DFT results

We ran PBEsol on K2CdGeSe2S2 in C2 (remark: doubtful) and found that its hole mass (harmonic mean over directions) is 0.771 m_e.